Calculated properties

Co5Os3 (space group Cmmm); r2SCAN+DMFT at 600 K with a fixed double counting (remark: with mostly assumed scattering); electronic contribution to the thermal conductivity of the paramagnetic phase at 600 K (DMFT): 55.6 W/(m·K)
Ta2PdPt6 (space group C2/m); r²SCAN; plasma frequency: 3.21 eV; Fermi velocity vF (rms): 3.63 ×10⁵ m/s; resistivity–mean free path product (ρλ): 18.6 ×10⁻¹⁶ Ω m²; minimum plasma energy ħω_p: 2.92 eV; ħω_p (max): 3.42 eV; ρ × λ (best axis): 15.7 ×10⁻¹⁶ Ω m²
BaGaAl (space group C2); r²SCAN; imaginary dielectric function ε2 (interband only) at 0.5 eV: 16; imaginary dielectric function ε2 (interband only) at 0.75 eV: 18; imaginary dielectric function ε2 (interband only) at 1 eV: 18; imaginary dielectric function ε2 (interband only) at 1.25 eV: 15; imaginary dielectric function ε2 (interband only) at 1.5 eV: 15; imaginary dielectric function ε2 (interband only) at 2 eV: 17
C20H10N2 (space group P-1); r2SCAN+rVV10; electron effective mass: 3.02 m₀
Ta2W3Mo2 (space group C2/m); r²SCAN; formation energy per atom: -0.11 eV atom⁻¹
ZrAuCl6 (space group P-1), -2% biaxial strain parallel to (010); r2SCAN+D3(BJ); unit-cell edge length a: 5.875 Å; unit-cell edge length b: 6.504 Å; lattice constant c: 6.484 Å; density ρ: 4.230 g/cc; avg. NN distance rNN: 2.412 Å; min. Au–1NN distance: 2.416 Å
Li3Ba2CdBi4 (space group P-4m2); r2SCAN+rVV10; formation energy per atom: -0.81 eV atom⁻¹
In(SeO4)F (space group C2/m); r²SCAN; hull distance: 32 meV per atom; cohesive energy: 3.79 eV atom⁻¹; density ρ: 4.38 g/cc